First-principles data

Mg5HgSe2Te4 [P3m1] by PET-MAD-S 1.6 (machine-learned potential) -> unit cell volume 377.6 Å³, number of formula units Z 1
HoAu$_{4}$ [#11] by DFT (PBE) -> volume of the conventional unit cell 195.1 Å³, number of formula units Z 2, volume per atom 19.51 Å³